{"formula": "I41/amd Sn(110) on I4/mcm Cr5B3(101)", "xc": "r²SCAN+rVV10", "interface separation energy [J/m²]": 2.74, "shortest film–substrate distance [Å]": 2.39, "work function difference (Sn minus Cr5B3) [eV]": 0.0209}
{"formula": "amorphous cobalt-iron-boron alloy (60 at.% Co, 30 at.% Fe and 10 at.% B)", "xc": "r²SCAN", "remark": "a learned potential made the glass", "harmonic specific heat at 500 K [J/g·K]": 0.449, "harmonic specific heat at 600 K [J/g·K]": 0.454}
{"formula": "Ba2Se4Ti(100) surface", "sg": "I4/mmm, #139", "case": "7.4 Å thick layer", "xc": "HSE06", "remark": "doubtful: the cell's symmetry or starting geometry may have kept it from a lower structure", "computed Eg [eV]": 0.46}
{"formula": "Hg3Mg3Se7Zn", "sg": "R3, #146", "xc": "DD-r²SCANH", "computed Eg [eV]": 2.00}
{"formula": "a-Ti0.37Hf0.36Al0.27O1.86", "xc": "r²SCAN+rVV10", "remark": "a learned potential made the glass", "ρ [g cm⁻³]": 5.972, "modulus of elasticity [GPa]": 132.988, "average coordination number of the cations": 5.692, "mean bond length [Å]": 1.982, "per-atom formation energy [eV atom⁻¹]": -3.430}
{"formula": "RbCN", "sg": "Pmmn", "xc": "LDA", "electron band mass [mₑ]": 1.05}
{"formula": "VO(SO4)·H2O", "sg": "P2_12_12_1, #19", "xc": "r²SCAN+U", "volume per atom [A^3/atom]": 10.5}
{"formula": "antifluorite magnesium plumbide", "experimental value": "bulk modulus 38.6 GPa", "xc": "r²SCAN0", "bulk modulus B [GPa]": 45}
{"formula": "a-Sn0.37In0.27Si0.22Ga0.14O1.79", "xc": "r²SCAN+rVV10", "remark": "a learned potential made the glass", "Born effective charge averaged over Ga atoms [e]": 3.02, "Born effective charge averaged over In atoms [e]": 3.31, "Born effective charge averaged over O atoms [e]": -1.95, "Born effective charge averaged over Si atoms [e]": 3.32, "Born effective charge averaged over Sn atoms [e]": 3.96}
{"formula": "RhPdZnSn", "sg": "I-4m2", "xc": "r²SCAN", "CIE L*": 70, "CIELAB a* (+ red, − green)": 5, "yellowness (b*)": -2, "metric chroma C*ab": 6}
{"formula": "AlAu2Ti2Tl", "sg": "P-4m2, #115", "xc": "PBEsol+DMFT", "largest persistent d-electron local moment in the paramagnet [Bohr magnetons]": 0.003, "highest instantaneous on-site magnetic moment of the d electrons [Bohr magnetons]": 1.671}
{"formula": "Ba2Si", "sg": "Pnma", "case": "interstitial Ba, in the growth that favours it most", "xc": "r²SCAN with HSE06 band edges", "remark": "further charges may be stable", "formation energy with the Fermi level at midgap [eV]": 1.52}
{"formula": "AgHgSbSe2", "sg": "P2_1/m, #11", "xc": "r²SCAN+rVV10 shifted to the HSE06 gap", "computed E_onset − Eg [eV]": 0.34, "threshold energy for direct absorption of 10 per micrometer [eV]": 1.05, "direct contribution to the absorption coefficient at 589 nm [per μm]": 34, "η_max of an ideal 0.5 μm thick solar cell (direct transitions only) [%]": 8.9}
{"formula": "FeGeMn2", "sg": "P4/mmm, #123", "xc": "r²SCAN", "maximum integrated spin magnetization within an atomic sphere [Bohr magnetons]": 3.41}
{"formula": "Se5Si2Sr2", "sg": "P2_1/c, #14", "xc": "HSE06", "computed smallest direct gap [eV]": 3.01, "computed band gap including spin-orbit coupling [eV]": 2.83}
{"formula": "calcium titanium oxide", "sg": "R-3, #148", "case": "neutral Ca antisite on the Ti site (Ca_Ti), 40-atom cell, chemical potentials of the pure elements", "xc": "r²SCAN", "formation energy E_f [eV]": 6.78}
{"formula": "Ca2Bi", "sg": "I4/mmm", "xc": "HSE06 with spin–orbit coupling", "σ/τ (undoped, 300 K) [×10¹⁸ per Ω m s]": 0.00071, "σ/τ (undoped, 600 K) [×10¹⁸ per Ω m s]": 0.14, "σ/τ (undoped, 900 K) [×10¹⁸ per Ω m s]": 1.0}
{"formula": "TiMo5", "sg": "P2/m", "xc": "HSE06", "DOS within ~0.4 eV of EF [states/eV per atom]": 0.396}
{"formula": "MgNaS3Sb", "sg": "P2_1/m, #11", "xc": "r²SCAN+rVV10", "electron band mass [mₑ]": 0.44}
{"formula": "Ga3La10Te3", "sg": "P-62m, #189", "xc": "r²SCAN", "dNN(La–Ga) [Å]": 3.18, "dNN(La–Te) [Å]": 3.20, "dNN(La–La) [Å]": 3.23}
{"formula": "CoRhTi2", "sg": "P4/mmm, #123", "xc": "r²SCAN", "EFG Vzz (Ti) [×10²¹ V/m²]": -0.57, "(Vxx − Vyy)/Vzz at the Ti site": 0.00, "magnitude of the Ti quadrupole coupling constant [MHz]": 3.37, "Ti NQR frequency ν_NQR (highest line) [MHz]": 0.723, "EFG Vzz (Co) [×10²¹ V/m²]": 1.58, "(Vxx − Vyy)/Vzz at the Co site": 0.00}
{"formula": "CN4Si2", "sg": "Aea2, #41", "case": "N 1s core level", "xc": "HSE06", "EB referred to the valence-band maximum (VBM) [eV]": 395.43}
{"formula": "NaS7SiY3", "sg": "P6_3, #173", "xc": "r²SCAN", "elastic modulus c11 [GPa]": 120, "elastic modulus c12 [GPa]": 38.1, "elastic modulus c13 [GPa]": 55.4, "elastic modulus c33 [GPa]": 78.3, "elastic modulus c44 [GPa]": 45.5}
{"formula": "orthorhombic samarium orthoaluminate", "xc": "r²SCAN", "EFG Vzz (Al) [×10²¹ V/m²]": -0.153, "(Vxx − Vyy)/Vzz at the Al site": 0.30, "magnitude of the Al quadrupole coupling constant [MHz]": 0.541, "Al NQR frequency ν_NQR (highest line) [MHz]": 0.159}